At the PET-OMat-S (machine-learned potential) level, GaGeSbTe4 (I-4m2) shows a cell volume (Z = 2) of 433.1 Å³ and a volume per atom of 30.94 Å³.

At the GGA-PBEsol level, BiFe2O6Ru (R3) (remark: doubtful) shows a unit-cell volume (hexagonal axes, 30 atoms) of 338.7 Å³.

At the PET-OMAD-S+D3(BJ) (machine-learned potential) level, Ga2InN3 (P3m1) shows a cell volume of 149.9 Å³ and a number of atoms in the cell of 12.

According to r2SCAN meta-GGA, InN2Sc (R-3m) has a conventional cell volume (hexagonal axes) of 144.9 Å³ and a number of formula units Z of 3.

At the MACE-MPA-0 (machine-learned potential) level, Ca2Co2Mg (C2/m) (remark: doubtful: it relaxed to a cell whose proportions differ from the given one's by over 8%) shows a volume of the conventional unit cell of 216.9 Å³, a number of formula units Z of 2 and a volume per atom of 21.69 Å³.

At the r2SCAN meta-GGA level, NYZr (P-6m2) shows a unit-cell volume (Z = 2) of 108.6 Å³.

According to r2SCAN+rVV10, Cl3Mo (P-1) has a unit cell volume (8 atoms) of 181.0 Å³ and a volume per atom of 22.63 Å³.

At the r2SCAN meta-GGA level, BaO2Sr (P4/mmm) shows a cell volume of 541.8 Å³, a number of formula units Z of 7 and a volume per atom of 19.35 Å³.

At the r2SCAN+U level, Sr2Mn(CO3)F5 (P21/c) shows a unit-cell volume (Z = 4) of 645.6 Å³ and a volume per atom of 13.45 Å³.

At the r2SCAN meta-GGA level, Ba4Co2Cu4O4S3Se (Amm2) (remark: doubtful) shows a unit cell volume (Z = 2) of 631.5 Å³.

According to CHGNet 0.3.0 (machine-learned potential), Ga4PN3 (P-43m) has a unit cell volume (8 atoms) of 114.3 Å³ and a volume per atom of 14.29 Å³.

According to r2SCAN meta-GGA, AsGa3Ta2 (Amm2) has a volume of the unit cell of 194.3 Å³, a number of atoms in the cell of 12 and a volume per atom of 16.19 Å³.

At the r2SCAN+rVV10 level, GaGeK (P4/nmm) shows a volume of the unit cell (6 atoms) of 150.5 Å³ and a volume per atom of 25.08 Å³.

At the GGA-PBE level, Fe5P3Sr (Cmcm) shows a unit cell volume of 493.2 Å³, a number of formula units Z of 4 and a volume per atom of 13.70 Å³.

At the PBE+D3(BJ) level, CuPt-ordered GaInSb2 (R3m) shows a unit-cell volume (hexagonal axes) of 386.6 Å³ and a number of formula units Z of 3.

At the GGA-PBEsol level, Ag4ScTi3 (I4mm) shows a volume of the unit cell (16 atoms) of 273.3 Å³.